DFT results

According to r2SCAN, Ge2BiGaTe5 (#8) has an average of the 6 shortest interatomic distances from the Ga site of 3.020 angstrom.